DFT results

When BaPtIrO$_6$ (space group P312) is calculated with DFT (r2SCAN), the upper limit of the phonon spectrum is 682 cm⁻¹, the phonon band center is 355 cm⁻¹, the Debye temperature from the mean lattice vibrational frequency is 681 K, the largest gap in the vibrational density of states (VDOS) is 152 cm⁻¹, the zero-point vibrational energy is 66.0 meV atom⁻¹ and the constant-volume specific heat capacity at 298 K is 0.274 J g⁻¹ K⁻¹.

When Sr$_3$IrO$_6$ (space group P2$_1$/c) is calculated with DFT (r2SCAN), the upper limit of the phonon spectrum is 730 cm⁻¹.